rhombohedral BiI3 (R-3), interstitial Bi by r2SCAN+rVV10 with HSE06 band edges (remark: further charges may be stable) → (+3/-1) thermodynamic transition level above the valence band edge 1.80 eV, (+3/-1) thermodynamic transition level below the conduction band edge 1.28 eV
monoclinic Cu2ZnSiTe2S2(110) slab (C2), a half layer of Zn termination above Te, from the bulk band edges by hybrid DFT (HSE06) → CBM depth below vacuum 3.1 eV
α-quartz SiO2 (P3221), Mg on Si's site next to interstitial Na by DFT (r2SCAN) (remark: the host may rearrange around Mg_Si–Na_i(-3); Mg_Si–Na_i(-3) may not be converged; at or just beyond a band edge in HSE06) → (-1/-3) thermodynamic transition level above the valence band edge 7.25 eV
rhombohedral Y5BiP4 (R-3m) by DFT (r2SCAN) → density of states at the Fermi energy including spin-orbit interaction 0.18 per eV per atom
triclinic SrCaNi(PO4)2(01-1) slab (P-1), 2 O termination above O, from the bulk band edges by r2SCAN+U → CBM depth below vacuum 3.0 eV
BaSi4O9 (P-6c2) by DFT (r2SCAN) → specific heat (300 K) 0.554 J/g·K
monoclinic RbCr2HfO8 (C2/m) by r2SCAN+U → density of states at the Fermi level 0.24 per eV per atom
triclinic C6H9ClN2O6P2 (P-1) by r2SCAN+rVV10 → C 2p PDOS per atom integrated over occupied states 2.7, occupied C 2p band center relative to the valence band maximum -5.70 eV, H 1s PDOS per atom integrated over occupied states 0.5, occupied H 1s band center relative to the valence band maximum -7.35 eV, P 3p PDOS per atom integrated over occupied states 1.3, occupied P 3p band center relative to the valence band maximum -6.42 eV
vacancy-ordered double perovskite Rb2SnBr6, conduction electrons by HSE06 with spin–orbit coupling → max. power factor/τ (T = 300 K) 2.3 ×10¹⁰ W/(m K² s), max. power factor/τ (T = 600 K) 6.3 ×10¹⁰ W/(m K² s), max. power factor/τ (T = 900 K) 11 ×10¹⁰ W/(m K² s)
tetragonal CaVF4 (I41md), at 300 K by r2SCAN+U → Λ_median of heat-carrying phonons 12 nm, median speed of heat-carrying phonons 2.9 km/s, median heat-carrier lifetime 3.6 ps
monoclinic YCu2O4 (C2/c) by DFT (r2SCAN) → Y-projected ⟨ωph⟩ 184 cm-1, Cu-projected ⟨ωph⟩ 252 cm-1, O-projected ⟨ωph⟩ 443 cm-1
rhombohedral BaSr(SeO3)2 (R-3) by DFT (r2SCAN) → E_above_hull 95 meV atom⁻¹, E_coh 4.56 eV/atom, density ρ 4.42 g cm⁻³
monoclinic FrRb(O2)2 (C2/m) by DFT (r2SCAN) → net spin moment 0.3 μB per atom
monoclinic Cr3Mo2WB6 (C2) by rev-vdW-DF2 → DOS within ~0.4 eV of EF 0.617 states/eV per atom
orthorhombic HfPd8Sb2 (Immm) by DFT (r2SCAN) → hafnium electric field gradient (Vzz) -1.35 ×10²¹ V/m², EFG asymmetry (Hf) 0.80, abs(CQ) for Hf 110 MHz, highest nuclear quadrupole resonance frequency of hafnium 21.9 MHz, antimony electric field gradient (Vzz) 2.63 ×10²¹ V/m², EFG asymmetry (Sb) 0.79
tetragonal ScPt9Al2 (P4/mmm) by DFT (r2SCAN) → bulk modulus B 238 GPa
Y2SiO5(20-1) with a Ca3SiO(100) overlayer by r2SCAN+rVV10 with HSE06 band edges → VBO (Ca3SiO relative to Y2SiO5) 5.90 eV, CBO (Ca3SiO relative to Y2SiO5) -0.10 eV
monoclinic Zr2AlSi2 (C2/c) by DFT (r2SCAN) → ωp 3.91 eV, rms Fermi velocity ⟨v_F²⟩^(1/2) 4.88 ×10⁵ m/s, ρ0λ product 16.5 ×10⁻¹⁶ Ω m², ħω_p,min 3.64 eV, highest plasma frequency ωp in any direction 4.18 eV, figure of merit ρλ along the optimal transport axis 14.6 ×10⁻¹⁶ Ω m²
CdS(0001) covered by AuCu by r2SCAN with HSE06 band edges (remark: this method failed its lab check) → ΦBn 0.62 eV, ΦBp 1.54 eV
La3RuIn (P63/mmc) by DFT (PBEsol) → density ρ 7.35 g cm⁻³, E_hull (compound itself excluded from the hull) -18 meV atom⁻¹, total DOS at the Fermi energy 0.57 per eV per atom
hexagonal ScAgSn (P63mc) by DFT (r2SCAN) → ρλ along the worst axis 114 ×10⁻¹⁶ Ω m²
hexagonal CoRu7 (P-6m2) by r2SCAN with spin–orbit coupling → magnetocrystalline anisotropy energy per unit volume 0.085 MJ/m³, anisotropy energy E_ani 0.056 meV per magnetic atom
monoclinic MgPd8Cu2 (C2/m) by DFT (r2SCAN) → single-crystal elastic constant C44 79.2 GPa, single-crystal elastic constant C55 30.9 GPa, single-crystal elastic constant C66 83.9 GPa, single-crystal elastic constant C15 -21.4 GPa, single-crystal elastic constant C25 8.9 GPa, single-crystal elastic constant C35 16.3 GPa
tetragonal Pd9Bi2Te (P4/mmm) by DFT (r2SCAN) → bismuth electric field gradient (Vzz) -4.24 ×10²¹ V/m², EFG asymmetry (Bi) 0.00, abs(CQ) for Bi 43.3 MHz, highest nuclear quadrupole resonance frequency of bismuth 7.21 MHz
LaHfNbO6 (P-31c), +1% biaxial strain in the (0001) plane by HSE06+BSE (remark: doubtful) → binding energy Eb of the lowest-energy direct exciton 0.917 eV, lowest bright exciton energy 4.596 eV, refractive index at 589 nm including excitonic effects 2.173
LaRu2As2 (I4/mmm), (101) surface, ending in As over Ru by DFT (r2SCAN) → surface formation energy 1.4 J/m²
tetragonal SrAuF4 (I4/mcm) by DFT (r2SCAN) → root-mean-square displacement of strontium along the c axis at 298 K 0.099 Å, u_rms,⊥c(Sr, 298 K) 0.093 Å, root-mean-square displacement of gold along the c axis at 298 K 0.084 Å, u_rms,⊥c(Au, 298 K) 0.097 Å, root-mean-square displacement of fluorine along the c axis at 298 K 0.126 Å, u_rms,⊥c(F, 298 K) 0.124 Å
Bi2OSe2 (P4/nmm), Bi migration by the vacancy mechanism, charge: 3, path: the easiest that leads in all three directions by r2SCAN+rVV10 on a learned potential's paths → Em (3D) 4.68 eV
beta′-MoO3 by Boltzmann equation in the hybrid HSE06 → fractional contribution of the wave-like channel to κph at room temperature (BTE, HSE06 force constants) 21.96 %, max-to-min anisotropy ratio of the phonon thermal conductivity at room temperature from HSE06 BTE calculations 2.44, lowest directional lattice thermal conductivity at room temperature from the Boltzmann transport equation with HSE06 3.07 W/m-K, mean relative phonon linewidth at room temperature (BTE, HSE06) 3.56 %, orientation-averaged phonon thermal conductivity at room temperature calculated with the HSE06 hybrid functional 4.8 W/m-K
monoclinic Tl3SmSc2Te6 (C2/m) by r2SCAN+rVV10 → ΔEf -1.1 eV/atom
tetragonal BaPdTe2 (I-4m2) by WC → lowest Γ-point phonon frequency excluding acoustic modes (imaginary reported as negative) 33.76 cm-1
rhombohedral La2CdGeO6 (R-3) by DFT (r2SCAN) → hole effective mass in the ab plane 3.0 m₀, effective mass of holes in the c direction 2.2 m₀